BaCaSn2Te4 in P2/m by PBEsol → wavenumber of the lowest-lying optical phonon at the Brillouin zone centre (negative if imaginary) 38.55 1/cm
AuNa₃Te₂ in R3̄c, #167 by PBEsol → wavenumber of the lowest-lying optical phonon at the Brillouin zone centre (negative if imaginary) 40.24 1/cm, one-third of the trace of the high-frequency dielectric tensor 5.802, polarization-averaged long-wavelength refractive index 2.409, birefringence Δn (n_e − n_o) 0.777
AlAsO4 in I-4 by PBEsol → wavenumber of the lowest-lying optical phonon at the Brillouin zone centre (negative if imaginary) 136.9 1/cm
L10 FeNi, uniaxial strain ε = -3% along [100] by PBEsol → wavenumber of the lowest-lying optical phonon at the Brillouin zone centre (negative if imaginary) 211.4 1/cm
Hg₃Mg₃S₄Te₂ in P3m1, #156 by MACE-MPA-0 (machine-learned potential) → wavenumber of the lowest-lying optical phonon at the Brillouin zone centre (negative if imaginary) 17.10 1/cm
V₂HfBaO₈ in P3̄m1, #164 by PBEsol → wavenumber of the lowest-lying optical phonon at the Brillouin zone centre (negative if imaginary) -25.69 1/cm
AlPt₂Sc₃ in Immm, #71, under biaxial strain of -3% in the (001) plane, other dimensions fixed by PBEsol → wavenumber of the lowest-lying optical phonon at the Brillouin zone centre (negative if imaginary) 64.02 1/cm
AlCoMn₂ in F4̄3m, #216, (110) biaxial strain, ε = -1.5% by PET-OMat-S+D3(BJ) (machine-learned potential) → wavenumber of the lowest-lying optical phonon at the Brillouin zone centre (negative if imaginary) 245.5 1/cm
Zn2OSe in I-42d by PBEsol → wavenumber of the lowest-lying optical phonon at the Brillouin zone centre (negative if imaginary) 81.00 1/cm
AlCu₂Ni₂ in I4/mmm, #139 by PET-OMat-S (machine-learned potential) → wavenumber of the lowest-lying optical phonon at the Brillouin zone centre (negative if imaginary) 153.4 1/cm
CuBa₂ in I4/mmm, #139 by HSE06 → wavenumber of the lowest-lying optical phonon at the Brillouin zone centre (negative if imaginary) 47.83 1/cm
Ti5WAu2 in P-4m2 by PET-OMat-S (machine-learned potential) → wavenumber of the lowest-lying optical phonon at the Brillouin zone centre (negative if imaginary) 88.17 1/cm
ordered Hf₀.₅Zr₀.₅N in P6₃/mmc, #194 by PET-OMat-S (machine-learned potential) → wavenumber of the lowest-lying optical phonon at the Brillouin zone centre (negative if imaginary) 80.71 1/cm
BiBa₂PO₆ in Fm3̄m, #225 by r²SCAN → wavenumber of the lowest-lying optical phonon at the Brillouin zone centre (negative if imaginary) 108.8 1/cm
AlGaCaS₄ in P4/nbm, #125, lattice parameters set to SrGaAlS₄ values by PET-OMAD-S (machine-learned potential) → wavenumber of the lowest-lying optical phonon at the Brillouin zone centre (negative if imaginary) 67.75 1/cm
Zn₂Ni₂NbTi in P3̄m1, #164, at 10 gigapascals by r²SCAN → wavenumber of the lowest-lying optical phonon at the Brillouin zone centre (negative if imaginary) 105.8 1/cm
ordered Sn₀.₂₅Ge₀.₁₂₅Si₀.₆₂₅ in R3m, #160 by PET-OMat-S (machine-learned potential) → wavenumber of the lowest-lying optical phonon at the Brillouin zone centre (negative if imaginary) 44.79 1/cm
N₂S₃O in Cc, #9, at 8 gigapascals by HSE06+D3(BJ) → wavenumber of the lowest-lying optical phonon at the Brillouin zone centre (negative if imaginary) 94.46 1/cm
ordered Sr₀.₂₅Ca₀.₇₅S in P4/mmm, #123 by BEEF-vdW → wavenumber of the lowest-lying optical phonon at the Brillouin zone centre (negative if imaginary) 73.51 1/cm
Hg₃BeS₂Se₂ in Fmm2, #42 by PBEsol → wavenumber of the lowest-lying optical phonon at the Brillouin zone centre (negative if imaginary) 23.81 1/cm
CuInSiS4 in I-4, +1% biaxial strain in the (001) plane, other dimensions held by PBEsol → wavenumber of the lowest-lying optical phonon at the Brillouin zone centre (negative if imaginary) 83.16 1/cm, one-third of the trace of the high-frequency dielectric tensor 7.216, polarization-averaged long-wavelength refractive index 2.686
SnRh₃ in I4/mmm, #139 by HSE06 → wavenumber of the lowest-lying optical phonon at the Brillouin zone centre (negative if imaginary) 117.8 1/cm
stishovite (SiO₂) by PBEsol → wavenumber of the lowest-lying optical phonon at the Brillouin zone centre (negative if imaginary) 216.7 1/cm, one-third of the trace of the high-frequency dielectric tensor 3.466, polarization-averaged long-wavelength refractive index 1.862, birefringence Δn (n_e − n_o) 0.048; vs observed: refractive index = 1.799 (stishovite, at 589 nm, single value), size of the birefringence = 0.027 (stishovite, at 589 nm); SiO2 (amorphous): electronic permittivity = 2.13
Al₂PtIr in Fm3̄m, #225 by PBEsol → wavenumber of the lowest-lying optical phonon at the Brillouin zone centre (negative if imaginary) 104.7 1/cm